## Ga₂RuNi in Fm-3m, #225
r²SCAN results
volume of the conventional unit cell: 204.3 Å³
number of formula units Z: 4

## CdBeGe₂As₄ in I-4, #82
GGA-PBEsol results
volume of the unit cell: 354.6 Å³
number of atoms in the cell: 16

## PbIrScMg in F-43m, #216
LDA results
volume of the unit cell (Z = 4): 282.3 Å³

## FeNaS₂ in I-42d, #122
GGA-PBEsol results
cell volume V: 348.5 Å³
number of atoms in the cell: 16

## CoAl3 in Pm-3m
AM05 results
unit cell volume (Z = 1): 53.21 Å³

## NbSbCl in R3m, #160
PBE+D3(BJ) results
unit cell volume (hexagonal axes, 9 atoms): 200.4 Å³

## Rb2PdBr2ClI in Amm2
GGA-PBEsol results
cell volume V (14 atoms): 515.0 Å³

## palladium in Fm-3m, #225
GGA-PBEsol results
volume of the unit cell (4 atoms): 58.44 Å³
volume per atom: 14.61 Å³

## Cu₂SrBaP₂ in P-3m1, #164
GGA-PBEsol results
volume of the unit cell: 127.2 Å³
number of formula units Z: 1

## NaAlS2 in R-3m
GGA-PBEsol results
unit-cell volume (hexagonal axes, 12 atoms): 212.7 Å³

## Co2Ga3 in P-3m1
AM05 results
cell volume: 66.17 Å³
number of formula units Z: 1

## Cu₂SiTe₃ in Cm, #8
r²SCAN results
unit cell volume (12 atoms): 312.3 Å³

## W₃Hf in P4/mmm, #123
r²SCAN results
unit cell volume: 67.35 Å³
number of atoms in the cell: 4
volume per atom: 16.84 Å³

## Zn₂HgTe₃ in Imm2, #44
r²SCAN results
unit-cell volume: 367.9 Å³
number of atoms in the cell: 12
volume per atom: 30.66 Å³

## MnSrSbF in P4/nmm, #129
r²SCAN results
volume of the conventional unit cell (8 atoms): 177.0 Å³

## Ga₂InBAs₃P in Cm, #8
GFN1-xTB (tight binding) results
unit cell volume (Z = 2): 335.0 Å³

## PbTl₂Se₃ in C2/m, #12
PET-OMAD-S (machine-learned potential) results
cell volume (Z = 4): 648.8 Å³

## Ni₄Si₃Ge in Pm, #6
GGA-PBE results
unit cell volume: 100.9 Å³
number of atoms in the cell: 8
volume per atom: 12.61 Å³

## β-tantalum oxynitride
r2SCAN+rVV10 results
unit cell volume (12 atoms): 127.2 Å³

## InAlCo₁₂Fe₁₀ in C2/m, #12
r²SCAN results
unit cell volume: 564.1 Å³
number of formula units Z: 2

## IrLaO₄ in P2₁/c, #14
r²SCAN results
unit cell volume: 318.5 Å³
number of formula units Z: 4
volume per atom: 13.27 Å³

## AsF5 in I4/m
PBE+D3(BJ) results
unit-cell volume: 171.8 Å³
number of atoms in the cell: 12

## Bi₄As₂Se₃ in P-3m1, #164
r2SCAN+rVV10 results
unit cell volume: 258.2 Å³
number of atoms in the cell: 9
volume per atom: 28.69 Å³

## ScInSe₃ in R-3c, #167
SevenNet-l3i5 (machine-learned potential) results
volume of the unit cell (hexagonal axes, 30 atoms): 798.1 Å³

## CdHf₂ in I4/mmm, #139
SevenNet-l3i5 (machine-learned potential) results
unit cell volume: 131.5 Å³
number of formula units Z: 2

## In2AlPSb2 in C2/m
PET-MAD-S 1.6 (machine-learned potential) results
unit cell volume: 622.0 Å³
number of atoms in the cell: 24
volume per atom: 25.92 Å³

## pyrite lithium superoxide
BEEF-vdW results
unit cell volume (12 atoms): 117.3 Å³

## Au₄PCl in I4₁/amd, #141
r2SCAN+rVV10 results
cell volume (24 atoms): 528.5 Å³
volume per atom: 22.02 Å³

## RbSb in P212121
HSE results
volume of the conventional unit cell: 701.2 Å³
number of formula units Z: 8

## Ba₂LiNaH₆ in P4mm, #99
r²SCAN results
unit cell volume: 162.4 Å³
number of formula units Z: 1

## ScMn2Fe4Ga2Ge2Si2 in Immm
r²SCAN results
volume of the unit cell: 347.1 Å³
number of formula units Z: 2
volume per atom: 13.35 Å³

## silicon carbide in Imm2, #44
SevenNet-0 (machine-learned potential) results
volume of the conventional unit cell (Z = 10): 211.7 Å³